Simulation summary

InSbS in C2/m was studied in hybrid DFT (HSE06), where its calculated band gap equals 1.41 eV.

Within DFT-LDA, Ta3Cr5 in P4/mmm is found to have a calculated band gap of 0.00 eV.

AuTi2S4 in Fd-3m was studied in DFT (r2SCAN), where its magnetic ordering (Curie) temperature equals 153 K, its mean-field transition temperature T_MF equals 219 K, its Weiss temperature equals 219 K and its spin wave (SW) bandwidth W_SW equals 350 meV.

Within DFT (PBEsol), TaRuNiSi3 in R3m is found to have a V/N of 14.9 A^3/atom.

Within DFT (r2SCAN), SrRh6Ga12 in R-3m is found to have a hyperbolic window width of 0.00 eV and an interband ε_2 averaged over 800–2500 nm of 36.

Rb2LaThS4 in P2/m was studied in r2SCAN+rVV10, where its position of the reflectivity dip equals 520 nm and its reflectivity at the bottom of the spectral dip equals 10 %.

Within DFT (r2SCAN), Au7Zn2Al in P3m1 is found to have a plasma frequency of 7.42 eV, a Fermi velocity v_F (rms) of 11.0 ×10⁵ m/s, a λ × ρ_0 of 10.2 ×10⁻¹⁶ Ω m², a ħω_p,min of 6.67 eV, a maximum Drude plasma frequency of 7.77 eV and a product of bulk resistivity and mean free path (ρ_0λ) along the optimal axis of 9.53 ×10⁻¹⁶ Ω m².

Within HSE06, with r2SCAN's spin-orbit correction, ZrGeO4 in I41/amd (wavelength: 193, thickness: 1200, diameter: 40, bias: 3, gap: HSE06, bands: semilocal) is found to have a calculated photodiode band gap of 6.31 eV.